DFT results

With hybrid DFT (HSE06), we obtain for Au2SbS2 (C2/m) a calculated E<sub>g</sub>^dir of 1.63 eV, a calculated band gap including spin-orbit coupling of 1.18 eV and a calculated lowest direct energy gap with spin–orbit effects of 1.63 eV.
With hybrid DFT (HSE06), we obtain for FrAuO2 (Cmcm) a calculated E<sub>g</sub>^dir of 3.65 eV, a calculated band gap including spin-orbit coupling of 3.32 eV and a calculated lowest direct energy gap with spin–orbit effects of 3.67 eV.
With hybrid DFT (HSE06), we obtain for α-gallium orthoarsenate a calculated E<sub>g</sub>^dir of 5.49 eV and a calculated band gap including spin-orbit coupling of 5.41 eV.
With r2SCAN+rVV10, we obtain for Rb<sub>2</sub>AuCl (Cmcm, orthorhombic) a calculated E<sub>g</sub>^dir of 0.62 eV and a calculated band gap including spin-orbit coupling of 0.64 eV.
With hybrid DFT (HSE06), we obtain for Sr<sub>3</sub>Hf<sub>2</sub>VO<sub>9</sub> (C2/m, monoclinic) a calculated E<sub>g</sub>^dir of 2.71 eV and a calculated band gap including spin-orbit coupling of 2.71 eV.
Calculations on thallium(I) triiodide (Pnma, orthorhombic) with hybrid DFT (HSE06) yield a calculated E<sub>g</sub>^dir of 2.30 eV, a calculated band gap including spin-orbit coupling of 2.01 eV and a calculated lowest direct energy gap with spin–orbit effects of 2.07 eV.
With LAK, we obtain for BaLa2In2Se7 (Pbam) (on the r2SCAN+rVV10 structure) a calculated E<sub>g</sub>^dir of 1.52 eV.
With hybrid DFT (HSE06), we obtain for CsTmCdTe3 (Cmcm) (remark: 4f levels left out) a calculated E<sub>g</sub>^dir of 2.30 eV and a calculated band gap including spin-orbit coupling of 2.01 eV. Experiment gives it a band gap of 2.01 eV (orthorhombic).
With hybrid DFT (HSE06), we obtain for C<sub>11</sub>H<sub>11</sub>NO<sub>4</sub> (P2<sub>1</sub>, monoclinic) a calculated E<sub>g</sub>^dir of 5.40 eV and a calculated band gap including spin-orbit coupling of 5.35 eV.
Calculations on SrAgCoF<sub>6</sub> (P4<sub>2</sub>nm, tetragonal) with hybrid DFT (HSE06) yield a calculated E<sub>g</sub>^dir of 2.42 eV.
With r2SCAN+rVV10, we obtain for Pb2ScInBr8 (P2/m) a calculated E<sub>g</sub>^dir of 1.67 eV and a calculated band gap including spin-orbit coupling of 1.38 eV.
Calculations on Ca<sub>2</sub>GaSnN<sub>3</sub> (Pnma, orthorhombic) with hybrid DFT (HSE06) yield a calculated E<sub>g</sub>^dir of 2.59 eV and a calculated density of 4.97 g cm⁻³.